PET-MAD-S 1.6 (machine-learned potential) gives Ag2InKF4 (space group Pm) a cell volume V of 131.2 Å³ and a number of atoms in the cell of 8.

r2SCAN meta-GGA predicts that Mo5TcGe6Si6 (space group P2/c) has a cell volume V (36 atoms) of 536.4 Å³.